Computed values

compound, symmetry, method, result
FrRbTe, Pnma, r²SCAN+rVV10, E_hull 0.0 meV per atom; crystal density 4.96 g cm⁻³; formation energy E_f calculated with spin–orbit coupling (SOC) -1.215 eV atom⁻¹
half-Heusler NbRuSb, F-43m, r²SCAN, E_hull 0.0 meV per atom; cohesive energy Ec 5.62 eV atom⁻¹; crystal density 8.96 g cm⁻³; formation energy E_f calculated with spin–orbit coupling (SOC) -0.528 eV atom⁻¹
KFeCrF6, C2/c, r²SCAN+U, E_hull 13 meV per atom; crystal density 3.09 g cm⁻³
AgTeSe, "P1, No. 1", r²SCAN+rVV10, E_hull 110 meV per atom; cohesive energy Ec 2.75 eV atom⁻¹; crystal density 5.82 g cm⁻³; formation energy E_f calculated with spin–orbit coupling (SOC) 0.042 eV atom⁻¹